AgSeCl4 (C2/c, #15) was studied in r2SCAN+rVV10, where its effective electron mass at 2° to the ab-plane normal equals 0.37 m0, its conduction-band effective mass at 2° from the a axis equals 4.1 m0 and its electron effective mass along b equals 4.2 m0.

C10H8N2S2 (C2221) was studied in r2SCAN+rVV10, where its energy above the convex hull equals 246 meV per atom, its cohesive energy per atom equals 5.02 eV atom⁻¹ and its ρ equals 1.55 g/cc.